Computed values

Within r2SCAN+rVV10, CdSe (cadmium selenide) [I432] is found to have a unit cell volume (Z = 24) of 2119 Å³ and a volume per atom of 44.14 Å³. Within r²SCAN, Ag5In3 [C2/c] is found to have a unit-cell volume of 617.3 Å³ and a number of formula units Z of 4. Zr2HfC2N [P-3m1] was studied in r²SCAN, where its volume of the unit cell (Z = 1) equals 75.35 Å³ and its volume per atom equals 12.56 Å³. Within PET-OMAD-S (machine-learned potential), AlSb [F-43m] is found to have a cell volume (8 atoms) of 233.2 Å³ and a volume per atom of 29.15 Å³. Within PBE, MgZnO2 [P-4m2] is found to have a unit cell volume of 49.06 Å³, a number of formula units Z of 1 and a volume per atom of 12.27 Å³. wurtzite gallium antimonide was studied in PBEsol, where its conventional cell volume (4 atoms) equals 113.5 Å³ and its volume per atom equals 28.37 Å³. Within PET-MAD-S 1.6 (machine-learned potential), 4H-Au [P63/mmc] is found to have a cell volume (4 atoms) of 71.37 Å³ and a volume per atom of 17.84 Å³. Within r²SCAN, YScN2 [I41/amd] is found to have a unit-cell volume of 209.1 Å³ and a number of formula units Z of 4. Within r2SCAN+rVV10, Ag2ThCl6 [Pnnm] is found to have a volume of the unit cell (18 atoms) of 479.7 Å³ and a volume per atom of 26.65 Å³. Th2NBiS [I-4m2] was studied in MACE-MPA-0 (machine-learned potential), where its conventional cell volume (10 atoms) equals 251.1 Å³ and its volume per atom equals 25.11 Å³. C8H6N2O2Te4 [P-1] was studied in HSE06+D3(BJ), where its unit cell volume equals 306.5 Å³, its number of formula units Z equals 1 and its volume per atom equals 13.93 Å³. Within PET-OMat-S (machine-learned potential), Rh2B3 [P63/mmc] is found to have a unit-cell volume of 97.30 Å³, a number of atoms in the cell of 10 and a volume per atom of 9.730 Å³.